AlZn₄Ni₁₅ [P4/mmm, #123] by r²SCAN => convex hull distance ΔE_hull 18 meV/atom, cohesion energy 4.13 eV per atom, N(EF) 0.63 per eV per atom, bare linear specific-heat coefficient γb 29.4 mJ/(mol K²), density 8.82 g/cm3
MoTiB₄ [Immm, #71] by r²SCAN => convex hull distance ΔE_hull 42 meV/atom, cohesion energy 6.59 eV per atom, N(EF) 0.30 per eV per atom, bare linear specific-heat coefficient γb 4.20 mJ/(mol K²), density 6.04 g/cm3